First-principles data

Compound	Symmetry	measured	Method	Mean Fermi velocity [10⁵ m/s]	Spin polarisation near the Fermi level [%]	Largest spin moment on one atom [μB]
IrMn3	#221	ordered moment = 2.6 μB (L12 (AuCu3 type), for Mn)	r2SCAN	3.056	-24.49	3.972